With G0W0@r2SCAN (with r2SCAN's spin-orbit coupling added), we obtain for tetragonal O8SnTi3 (P-4m2) a computed spin-orbit-corrected G0W0 minimum direct gap of 4.17 eV and a computed offset of the smallest direct gap above the band gap in G0W0 with SOC of 0.22 eV.
Calculations on a S_Cd center in cubic Cd3S4Zn (P-43m) (in the growth regime where the defect forms most readily) with r2SCAN with HSE06 band edges (remark: further charges may be stable) yield a formation energy (charge +3, Fermi level at VBM) of 1.30 eV, a formation energy (charge +2, Fermi level at VBM) of 1.09 eV, a formation energy (charge +1, Fermi level at VBM) of 1.25 eV, a formation energy (charge 0, Fermi level at VBM) of 2.04 eV, a formation energy (charge -1, Fermi level at VBM) of 3.88 eV and a formation energy (charge -2, Fermi level at VBM) of 5.71 eV.
With r²SCAN, we obtain for tetragonal CrF4Sr (I4/mcm) (treated as non-magnetic) an energy relative to the FM-initialized state of 3671 meV per Cr atom.
With r²SCAN, we obtain for monoclinic Be2F8InK (C2/m) a distance to the convex hull of 29 meV atom⁻¹, a cohesive energy (E_coh) of 4.70 eV per atom and a density ρ of 3.12 g/cm^3.
Calculations on hexagonal AgDySn (P63mc) with r²SCAN yield a CIELAB lightness L* of 79, a CIE 1976 a* coordinate of 0.00, a b* of 8 and a colour coordinate C* (CIELAB) of 8.
With HSE06+D3, we obtain for a two-dimensional crystal of trigonal Hf2Se6Sn (P-31m) (2L) a cleavage energy of 0.24 J/m².
With r2SCAN+rVV10, we obtain for Pt(100) [Fm-3m] deposited on TaN(11-20) [P-62m] a shortest interfacial contact distance of 2.00 angstrom.
Calculations on tetragonal Cu2FeGa4 (I4/mmm) with LDA yield a density of states N(E) averaged over approximately E_F ± 0.2 eV of 0.463 states/eV per atom.
With r2SCAN+rVV10 with HSE06 band edges, we obtain for S vacancy in Ga2TeS2 (Cc) (site 4a at 0.19 0.09 0.61) a (2+/0) charge transition level above the VBM of 0.24 eV, a (2+/0) charge transition level below the CBM of 2.29 eV, a (0/-) charge transition level above the VBM of 1.89 eV, a (0/-) charge transition level below the CBM of 0.64 eV, a (-/2-) charge transition level above the VBM of 1.93 eV and a (-/2-) charge transition level below the CBM of 0.60 eV.
Calculations on tetragonal GdCmV2O8 (I-4m2) with r²SCAN yield a principal component of the electric field gradient at the gadolinium site of 4.57 ×10²¹ V/m², an EFG asymmetry (Gd) of 0.00, an abs(C_Q) for Gd of 140 MHz and a highest NQR transition frequency for Gd of 70.2 MHz.
Calculations on p-type transport in tetragonal Ba3S6Sc2 (I4/mmm) with r2SCAN + spin-orbit coupling yield a maximum power factor per unit relaxation time (PF/τ) at room temperature of 4.7 ×10¹⁰ W/(m K² s), a maximum power factor per unit relaxation time (PF/τ) at 600 K of 11 ×10¹⁰ W/(m K² s) and a maximum power factor per unit relaxation time (PF/τ) at 900 K of 21 ×10¹⁰ W/(m K² s).
With r2SCAN + spin-orbit coupling, we obtain for cubic strontium copper titanate (Im-3) an orbital moment μ_L of Cu for spins parallel to the a axis of 0.044 Bohr magnetons.
With r²SCAN, we obtain for orthorhombic CuSi3SrY (Fmmm) a principal component of the electric field gradient at the copper site of 3.65 ×10²¹ V/m², an EFG asymmetry (Cu) of 0.01, an abs(C_Q) for Cu of 19.4 MHz and a highest NQR transition frequency for Cu of 9.72 MHz.
With HSE06, we obtain for a H_i center in trigonal I7Nb3Te (P3m1) a (+/0) charge transition level above the VBM of 0.53 eV and a (+/0) charge transition level below the CBM of 0.64 eV.
With r2SCAN+rVV10, we obtain for orthorhombic Bi2RhSr (Immm) a G of 24 GPa and a modulus of elasticity of 65 GPa.
Calculations on electron carriers in monoclinic Ba2H10Mg3 (C2/m) with r2SCAN + spin-orbit coupling yield a thermopower at 900 K for a doping level of 1e+18 cm⁻³ of -643 μV K⁻¹, a thermopower at 900 K for a doping level of 1e+19 cm⁻³ of -445 μV K⁻¹, a thermopower at 900 K for a doping level of 1e+20 cm⁻³ of -251 μV K⁻¹ and a thermopower at 900 K for a doping level of 1e+21 cm⁻³ of -91 μV K⁻¹.